DFT results

* bcc Mo (111) deposited on hexagonal ZnS (0001)A [4H polytype]: r²SCAN+rVV10 shortest interatomic distance across the interface 2.36 Å, interface dipole potential -0.910 eV
* VTaB3 (Cmcm): r²SCAN rigidity modulus 224 GPa, elastic modulus 536 GPa
* gadolinium bromotungstate (GdWO4Br) (P-1): r²SCAN V/N 18.3 Å³/atom
* Ba3TlBr (P21/m): r²SCAN+rVV10 mean net atomic charge of Ba from Bader analysis 0.99 e, mean net atomic charge of Tl from Bader analysis -2.06 e, mean net atomic charge of Br from Bader analysis -0.91 e